| Formula | Symmetry | Theory | Result |
|---|---|---|---|
| Ag₂V₂O₇ | C2/m | DFT-HSE06 | sizes of the largest moments within atomic spheres (Ag) 0.50 μB |
| Ba₂CuF₆ | Cmce | DFT-HSE06 | sizes of the largest moments within atomic spheres (Cu) 0.81 μB |
| AgCuCo₂F₈ | Cmmm | DFT-HSE06 | sizes of the largest moments within atomic spheres (Co) 2.69 μB; sizes of the largest moments within atomic spheres (Cu) 0.83 μB; sizes of the largest moments within atomic spheres (Ag) 0.57 μB; sizes of the largest moments within atomic spheres (F) 0.14 μB |
| CuP2S6 | C2/c | DFT-HSE06 | sizes of the largest moments within atomic spheres (Cu) 0.39 μB |
| La₆ScTe₈ | R3̄ | DFT-HSE06 | sizes of the largest moments within atomic spheres (Sc) 0.46 μB |
| CrF₅ | C2/c | DFT-HSE06 | sizes of the largest moments within atomic spheres (Cr) 0.82 μB |
| Fe₂(TeO₃)Cl₂ | P2₁/m | DFT-HSE06 | sizes of the largest moments within atomic spheres (Fe) 3.42 μB |
| CsNiP₃O₉ | R3 | DFT-HSE06 | sizes of the largest moments within atomic spheres (Ni) 1.76 μB |
| CsNpVI₆ | P312 | DFT-HSE06 | sizes of the largest moments within atomic spheres (Np) 3.85 μB; sizes of the largest moments within atomic spheres (V) 2.70 μB |
| SrCa₂SbO₆ | P1 | DFT-HSE06 | sizes of the largest moments within atomic spheres (O) 0.48 μB |
| K₄AtO₅ | I4 | DFT-HSE06 | sizes of the largest moments within atomic spheres (O) 0.21 μB |
| K₃Sr₂PdO₆ | C2/m | DFT-HSE06 | sizes of the largest moments within atomic spheres (Pd) 0.39 μB; sizes of the largest moments within atomic spheres (O) 0.12 μB |
| AgBiCu₂F₈ | I422 | DFT-HSE06 | sizes of the largest moments within atomic spheres (Cu) 0.81 μB |
| La₃MoO₇ | Pmn2₁ | DFT-HSE06 | sizes of the largest moments within atomic spheres (Mo) 0.52 μB |
| AgMn₂Cl₈ | P1̄ | DFT-HSE06 | sizes of the largest moments within atomic spheres (Mn) 3.64 μB; sizes of the largest moments within atomic spheres (Ag) 0.39 μB; sizes of the largest moments within atomic spheres (Cl) 0.10 μB |
| EuAmZrVO₆ | Cm | DFT-HSE06 | sizes of the largest moments within atomic spheres (Eu) 6.70 μB; sizes of the largest moments within atomic spheres (Am) 5.56 μB; sizes of the largest moments within atomic spheres (V) 1.52 μB |